At the r²SCAN+D4 level, C₄H₆S₄ [#2] shows a cell volume (14 atoms) of 183.1 Å³.
At the r2SCAN meta-GGA level, lutetium zirconium nitride (Lu₆Zr₁₃N₂₀) [#166] shows a cell volume (hexagonal axes, Z = 3) of 1461 Å³.
At the r2SCAN meta-GGA level, Ti2VIr2CoAl2 [I222] shows a cell volume (32 atoms) of 447.2 Å³.
According to DFT (PBEsol), cadmium mercury telluride (CdHgTe₂) [#123] has a cell volume of 108.4 Å³ and a number of formula units Z of 1.
At the r2SCAN meta-GGA level, BaO [P63/mmc] shows a cell volume (8 atoms) of 167.5 Å³.
According to r2SCAN meta-GGA, intermetallic LaYAgAu [#216] has a cell volume of 406.4 Å³ and a number of atoms in the cell of 16.
According to PET-OMAD-S (machine-learned potential), zinc selenide [#136] has a cell volume of 188.3 Å³ and a number of formula units Z of 4.
At the r2SCAN meta-GGA level, copper gallium molybdenum oxide (CuGaMoO₅) [#2] shows a cell volume of 747.5 Å³, a number of atoms in the cell of 64 and a volume per atom of 11.68 Å³.
At the r2SCAN meta-GGA level, calcium copper zinc silicide (Ca₄Cu₂ZnSi₃) [#11] shows a cell volume (20 atoms) of 442.8 Å³ and a volume per atom of 22.14 Å³.
At the PET-OMat-S (machine-learned potential) level, Cd₅ZnS₂Te₄ [#8] shows a cell volume of 755.6 Å³ and a number of formula units Z of 2.
According to PET-OMAD-S (machine-learned potential), rocksalt cesium hydride has a cell volume (8 atoms) of 244.5 Å³.
At the r2SCAN meta-GGA level, sodium barium fluoride (Na₂BaF₄) [#62] shows a cell volume of 422.2 Å³, a number of atoms in the cell of 28 and a volume per atom of 15.08 Å³.
At the r²SCAN+rVV10 level, C₂₂H₁₈F₄I₂N₂S₂ [#2] shows a cell volume (50 atoms) of 571.5 Å³.
According to HSE06 hybrid DFT, KAg₃ZrSe₃S [#160] has a cell volume (hexagonal axes) of 804.1 Å³ and a number of atoms in the cell of 27.
At the r2SCAN meta-GGA level, rubidium molybdenum tungsten chloride (Rb₂MoWCl₁₂) [#166] shows a cell volume (hexagonal axes, 48 atoms) of 1356 Å³.
According to r2SCAN meta-GGA, rubidium tetratitanate [#12] has a cell volume of 838.2 Å³ and a number of formula units Z of 4.
At the PET-OMat-S (machine-learned potential) level, NiAs-type titanium arsenide shows a cell volume of 71.03 Å³ and a number of atoms in the cell of 4.
According to AM05, AgAlSTe [#24] has a cell volume of 406.9 Å³ and a number of atoms in the cell of 16.
At the r2SCAN meta-GGA level, hafnium titanium silicide (HfTiSi₂) [#31] shows a cell volume of 126.7 Å³ and a number of atoms in the cell of 8.
At the SevenNet-0 (machine-learned potential) level, Mg₄As₂S [#156] shows a cell volume of 193.7 Å³ and a number of formula units Z of 1.
According to r2SCAN meta-GGA, dinickel phosphide [#225] has a cell volume (Z = 4) of 140.8 Å³ and a volume per atom of 11.73 Å³.
At the HSE06+D3(BJ) level, selenium [#136] shows a cell volume (4 atoms) of 99.71 Å³ and a volume per atom of 24.93 Å³.
At the DFT (PBEsol) level, thallium(I) orthovanadate [#44] shows a cell volume (16 atoms) of 305.1 Å³.
According to DFT (PBE), hcp Mn [P63/mmc] has a cell volume (2 atoms) of 21.45 Å³.